DFT results

| Compound | Symmetry | Method | Result |
|---|---|---|---|
| SrYAl4 | No. 119 | DFT (LDA) | unit cell volume 280.7 Å³; number of atoms in the cell 12 |
| HfAgZn2 | No. 225 | r2SCAN+SOC | unit cell volume 260.8 Å³; number of formula units Z 4; volume per atom 16.30 Å³ |
| NdBi2O4Br | No. 123 | MACE-MPA-0 (machine-learned potential) | unit cell volume (Z = 1) 148.9 Å³; volume per atom 18.61 Å³ |
| alpha-Ta | - | MACE-MPA-0 (machine-learned potential) | unit cell volume 36.55 Å³; number of atoms in the cell 2; volume per atom 18.27 Å³ |
| EuBe3O4 | P-62c | DFT (PBE) | unit cell volume (16 atoms) 165.1 Å³ |
| Pt2HgTe3 | No. 164 | MACE-MPA-0 (machine-learned potential) | unit cell volume (12 atoms) 314.6 Å³ |
| Ti3AlN | No. 63 | hybrid DFT (HSE06) | unit cell volume (Z = 4) 272.6 Å³ |
| BAl2P2As | No. 156 | DFT (PBEsol) | unit cell volume 109.1 Å³; number of formula units Z 1; volume per atom 18.19 Å³ |